Calculated properties

CuSbS2 (Pnma) | HSEsol | volume of the unit cell (16 atoms): 322.1 Å³
Pb₄SBr₆ (Cm) | r²SCAN+rVV10 | volume of the unit cell: 671.2 Å³ | number of atoms in the cell: 22
ThI₃Cl (C2/m) | r²SCAN+rVV10 | volume of the unit cell (Z = 4): 840.8 Å³ | volume per atom: 42.04 Å³
1T-PtTe₂ | PET-OMAD-S (machine-learned potential) | volume of the unit cell: 73.39 Å³ | number of formula units Z: 1 | volume per atom: 24.46 Å³